compound, symmetry, method, result
rock-salt LuS, -, DFT-PBEsol, unit cell volume (Z = 4) 149.8 Å³
rhombohedral BiInNi₂O₆, R3, PET-OMat-S (machine-learned potential), unit cell volume (hexagonal axes) 361.8 Å³; number of atoms in the cell 30
tetragonal BN, P4₂/mmc, DFT-r2SCAN, unit cell volume (Z = 4) 96.00 Å³
hexagonal Ti₃InC₂, P6₃/mmc, DFT-PBEsol, unit cell volume (Z = 2) 157.0 Å³; volume per atom 13.08 Å³
CaLi, Pm-3m, DFT-r2SCAN, unit cell volume 64.22 Å³; number of formula units Z 1
Heusler YPd₂In, -, DFT-PBEsol, unit cell volume 299.6 Å³; number of atoms in the cell 16
cubic Cs₂NaPmCl₆, Fm-3m, r2SCAN+rVV10, unit cell volume (40 atoms) 1251 Å³
orthorhombic SnGeSe₂, Pmc2₁, optB86b-vdW, unit cell volume 200.9 Å³; number of formula units Z 2
SrAg5Bi3, P-3, DFT-r2SCAN, unit cell volume 479.0 Å³; number of formula units Z 2
tetragonal Ba₂SnTiO₆, P4/mmm, DFT-PBE, unit cell volume (10 atoms) 138.9 Å³
SiSn, R3m, PET-OMat-S (machine-learned potential), unit cell volume (hexagonal axes) 1175 Å³; number of atoms in the cell 42
hexagonal Zn(OH)Cl, P6₃mc, r2SCAN+rVV10, unit cell volume 98.80 Å³; number of atoms in the cell 8
Fe3C-type Pd₃Si, -, rVV10, unit cell volume (Z = 4) 243.0 Å³
trigonal Ga₃SbAs₄, P3m1, DFT-r2SCAN, unit cell volume 203.5 Å³; number of atoms in the cell 8; volume per atom 25.44 Å³
monoclinic Mg₂Pd₃Pb, C2/m, DFT-PBEsol, unit cell volume 201.5 Å³; number of atoms in the cell 12; volume per atom 16.79 Å³
alpha-BaZr(PO₄)₂, -, DFT-HSE06, unit cell volume 364.3 Å³; number of formula units Z 2; volume per atom 15.18 Å³
orthorhombic YNiO₃, -, r2SCAN+rVV10, unit cell volume (Z = 4) 208.1 Å³
Sn3SbAs, P-3m1, r2SCAN+rVV10, unit cell volume 319.5 Å³; number of formula units Z 2
monoclinic Ag₂MoI₄O₁₄, C2/c, DFT-r2SCAN, unit cell volume 1237 Å³; number of formula units Z 4
orthorhombic ordered CdTe₀.₇₅S₀.₂₅, Pmm2, HSE06+D3, unit cell volume (8 atoms) 247.7 Å³
GaAlN2, P3m1, DFT-r2SCAN, unit cell volume 44.34 Å³; number of atoms in the cell 4
TiTa2NbC4, Cmmm, DFT-PBE, unit cell volume (16 atoms) 175.1 Å³
tetragonal Mn₃PtAs, P-4m2, DFT-PBEsol, unit cell volume 87.91 Å³; number of formula units Z 1; volume per atom 17.58 Å³
orthorhombic Ag₂Zn₃SiAs₄, Pmma, r2SCAN+rVV10, unit cell volume (80 atoms) 1614 Å³
NaCuI6, P-1, PET-OMAD-S (machine-learned potential), unit cell volume 314.3 Å³; number of formula units Z 1
Cu2GaBS4, I-4, PET-OMAD-S (machine-learned potential), unit cell volume (16 atoms) 254.9 Å³; volume per atom 15.93 Å³
cubic CoNi₃Mn₄, Im-3m, PET-OMat-S (machine-learned potential), unit cell volume 195.5 Å³; number of formula units Z 2; volume per atom 12.22 Å³
monoclinic WSeTe, C2/m, HSE06+D3(BJ), unit cell volume 260.3 Å³; number of atoms in the cell 12
trigonal LiTlZrF₆, P312, AM05, unit cell volume 158.1 Å³; number of atoms in the cell 9
LiRe3N6, P63/mcm, DFT-r2SCAN, unit cell volume 222.4 Å³; number of formula units Z 2
NbSCl2, C2, PET-OMAD-S+D3(BJ) (machine-learned potential), unit cell volume (16 atoms) 341.7 Å³
rhombohedral GdInS₂, R-3m, DFT-r2SCAN, unit cell volume (hexagonal axes) 315.7 Å³; number of atoms in the cell 12; volume per atom 26.31 Å³